DFT results

At the DFT (PBEsol) level, rock-salt LaN in Fm-3m shows a relative energy vs. the wurtzite polymorph of -27.24 meV atom⁻¹.